Calculated properties

Cu3VTe3S (R3m), at 600 K by DFT-r2SCAN => intragranular κ_lat along the a axis (grain size 100 nm) 1.9 W/(m·K), κL along b in a single 100 nm grain 1.9 W/(m·K), lattice thermal conductivity κL of an individual 100 nm crystallite along the c axis 1.9 W/(m·K)
ε-iron monosilicide (#198) by PBE+D3 => m_spin(Fe) 0.00 μ_B
NiSi on Si(111), with segregated N by r2SCAN with HSE06 band edges (remark: this method failed its lab check) => Schottky barrier Φn 0.54 eV, Schottky barrier Φp 0.57 eV
SbSCl9 (C2/m) by r2SCAN+rVV10 shifted to the HSE06 gap => long-wavelength limit of the optical refractive index n∞ 1.89, optical dielectric constant 3.59, real part of the complex refractive index at 589 nm 1.96, long-wavelength Δn 0.129, birefringence at a wavelength of 589 nm 0.151, Abbe number 16
trigonal InBNP (#156), 10 GPa by DFT-PBEsol => lowest ω_opt(Γ) (< 0 if imaginary) 119.2 1/cm
glassy cobalt-boron (84 at.% Co and 16 at.% B) by DFT-r2SCAN (remark: a learned potential made the glass) => density 8.49 g/cc
HfZr2NiRh2Al3 (Amm2) by DFT-r2SCAN => ε″ (interband, 0.5 eV) 46, ε″ (interband, 0.75 eV) 21, ε″ (interband, 1 eV) 25, ε″ (interband, 1.25 eV) 37, ε″ (interband, 1.5 eV) 33, ε″ (interband, 2 eV) 26
cubic double perovskite InKCs2Cl6 by r2SCAN+SOC => r²SCAN energy gap with spin-orbit interaction 4.37 eV
Sr3O(CO4) (I4/mcm), Li on Sr's site, site 8h at 0.18 0.68 0 by DFT-HSE06 => (+1/-1) CTL above the VBM 1.21 eV, (+1/-1) CTL below the CBM 5.37 eV
ordered Sb2S0.5Te2.5, neutral Sb-site vacancy (V_Sb) (site 3 of 4) in a sheet, supercell size: 20 atoms by BLYP (remark: doubtful) => E_vac − EF 4.90 eV
triclinic Ba2ZnScB3O9 (#2) by DFT-r2SCAN => elastic constant C11 122 GPa, elastic constant C12 66.3 GPa, elastic constant C13 46.9 GPa, elastic constant C22 143 GPa, elastic constant C23 48.9 GPa, elastic constant C33 214 GPa
tetragonal Co9YSi2 (#141) by DFT-r2SCAN => ħω_p 2.40 eV, vF,rms 1.97 ×10⁵ m/s, ρλ 22.8 ×10⁻¹⁶ Ω m², smallest intraband plasma frequency 2.38 eV, largest principal value of ωp 2.43 eV, best-axis ρλ 22.5 ×10⁻¹⁶ Ω m²